DFT results

Within HSE06+BSE, CaSn2Te3(10-10) surface in P-3m1 (3.9-Å-thick slab) is found to have a binding energy of the lowest direct exciton of 0.558 eV. ordered Mg0.6Zn0.4O in C2/m was studied in HSE06+BSE, where its binding energy of the lowest direct exciton equals 0.476 eV and its refractive index at 589 nm with excitons equals 1.896. Mg2YNbO6 in R3 was studied in HSE06+BSE, where its binding energy of the lowest direct exciton equals 1.152 eV, its energy of the lowest bright exciton equals 4.288 eV and its refractive index at 589 nm with excitons equals 2.131. Within HSE06+BSE, CsHgN3O6 in R3 (biaxially strained by -4.5% in the (0001) plane, cell otherwise fixed) is found to have a binding energy of the lowest direct exciton of 1.966 eV. YAP (yttrium monoaluminate) (-1.2% uniaxial deformation along [100]) was studied in HSE06+BSE, where its binding energy of the lowest direct exciton equals 0.640 eV and its refractive index at 589 nm with excitons equals 2.036. In the lab, unstrained YAlO3 (Pnma) shows a refractive index of 1.97 (mean index). lutetium(III) fluoride (LuF3) in P-3m1 was studied in HSE06+BSE (remark: doubtful), where its binding energy of the lowest direct exciton equals 4.206 eV, its energy of the lowest bright exciton equals 5.667 eV and its refractive index at 589 nm with excitons equals 1.642. When LuF3 (Pnma) is measured, the refractive index is 1.525 (at 589 nm, only one index listed). boron nitride (BN) in Fmm2 was studied in HSE06+BSE, where its binding energy of the lowest direct exciton equals 0.736 eV, its energy of the lowest bright exciton equals 5.055 eV and its refractive index at 589 nm with excitons equals 2.204. When BN (4-coordinated) is measured, the refractive index is 2.117 (at 589 nm). When BN (hexagonal, P63/mmc) is measured, the exciton binding energy is 130 meV. Within HSE06+BSE, C2H6Zn in P21/c (under 4 GPa) is found to have a binding energy of the lowest direct exciton of 0.901 eV, an energy of the lowest bright exciton of 5.006 eV and a refractive index at 589 nm with excitons of 2.039.